Calculated properties

Crystal  Space group  Case  Method  Intragrain lattice thermal conductivity along a for a grain size of 100 nm [W/(m K)]  Intragrain lattice thermal conductivity along b for a grain size of 100 nm [W/(m K)]  Phonon thermal conductivity in the c direction inside one 100 nm grain [W/(m K)]
Ca2ZrTiSi2O10  P-1  at 600 K  DFT-r2SCAN  2.1  2.2  2.0
Sn2SeS  P2_1/m  T = 300 K  r2SCAN+rVV10  1.0  2.4  0.67